crystal; symmetry; method; result
Ti5MoC3N3; #156; SG4; volume of the conventional unit cell (12 atoms) 115.7 Å³
VSnSSe3; Cm; PBE+D3(BJ); "volume of the conventional unit cell 261.3 Å³; number of formula units Z 2"
Hf2BiP; #194; r2SCAN; "volume of the conventional unit cell 170.1 Å³; number of atoms in the cell 8; volume per atom 21.26 Å³"
ScAl2B2N5; #44; PBEsol; "volume of the conventional unit cell 180.9 Å³; number of atoms in the cell 20"
GdCu3O3; #13; r2SCAN; volume of the conventional unit cell (14 atoms) 194.0 Å³
PrZn2; #191; PBE; "volume of the conventional unit cell 67.32 Å³; number of atoms in the cell 3"
CaCu2S2; P-3m1; HSEsol; "volume of the conventional unit cell 84.05 Å³; number of atoms in the cell 5; volume per atom 16.81 Å³"
Ti2RhS4; C2/m; r2SCAN; "volume of the conventional unit cell 231.5 Å³; number of atoms in the cell 14"